Simulation summary

* Ca-Ga-Zn compound Ca2Ga3Zn [Cm, no. 8]: GGA-PBEsol density of states within about 0.2 eV of the Fermi level 0.337 states/eV per atom, Drude plasma energy (mean over directions) 3.832 eV, resistivity times mean free path, ρλ (mean over directions) 20.34 10⁻¹⁶ Ω m²
* Nb3Mo3PbGe [R3]: HSE density of states within about 0.2 eV of the Fermi level 0.328 states/eV per atom, shear modulus (Hill average) 103.0 GPa, Young's modulus (Hill average) 266.5 GPa, elastic constant C11 348.6 GPa, elastic constant C12 143.2 GPa, elastic constant C13 154.4 GPa
* SrGe2Bi [P4/mmm, no. 123]: HSE density of states within about 0.2 eV of the Fermi level 0.493 states/eV per atom
* W2CoAl3 [R-3m], +3% biaxial strain in the (0001) plane, other dimensions held: MGGAC density of states within about 0.2 eV of the Fermi level 0.301 states/eV per atom
* Ti-Ag-Co-Cu compound TiAgCoCu [Pmmm, no. 47], on the lattice of TiRhCoCu: LDA density of states within about 0.2 eV of the Fermi level 1.073 states/eV per atom, mean Fermi velocity 2.024 10⁵ m/s, largest spin moment on one atom 0.000 μB
* Zr3Ir2AuAl3 [P-62m], (10-10) surface, 6.3 Å film: r²SCAN density of states within about 0.2 eV of the Fermi level 0.791 states/eV per atom
* Cr-Ir compound CrIr3 [Pm-3m, no. 221], +1.5% uniaxial strain along [111], other dimensions held: GGA-PBEsol density of states within about 0.2 eV of the Fermi level 0.719 states/eV per atom, mean Fermi velocity 5.741 10⁵ m/s, spin polarisation near the Fermi level 40.94 %, largest spin moment on one atom 1.651 μB, energy relative to the unstrained cell 6.534 meV/atom, uniaxial stress, positive in tension 10.34 GPa
* Ni-Ir-Pt compound Ni6IrPt [P4/mmm, no. 123]: r²SCAN density of states within about 0.2 eV of the Fermi level 1.091 states/eV per atom, spin polarisation near the Fermi level -64.05 %, largest spin moment on one atom 0.950 μB